DFT results

InTh (#63) / r2SCAN meta-GGA / conventional cell volume (16 atoms) 485.3 Å³
Mo4S5Se3 (#156) / HSE06+D3(BJ) / conventional cell volume (12 atoms) 209.0 Å³